Computed values

Crystal; Symmetry; System; Functional; Remark; Thermopower at 300 K for a doping level of 1e+18 cm⁻³ [μV/K]; Thermopower at 300 K for a doping level of 1e+19 cm⁻³ [μV/K]; Thermopower at 300 K for a doping level of 1e+20 cm⁻³ [μV/K]; Thermopower at 300 K for a doping level of 1e+21 cm⁻³ [μV/K]
LiCa₂SiN₃; P2₁/c; CB electrons; HSE06 with spin–orbit coupling; -; -423; -246; -145; -52
Ag₂Sc₂ZrS₆; P-31m; holes; r²SCAN with spin–orbit coupling; The undoped crystal's own electrons and holes change the coefficient by 10 μV/K or more up to 10¹⁸ per cm³ at 900 K, and the second set's often at heavier doping and lower temperature too. Those values hang on the gap, and on giving electrons and holes the same relaxation time. r2SCAN usually makes a gap too narrow. HSE06 gives these bands a gap of 1.69 eV; 630; 432; 235; 60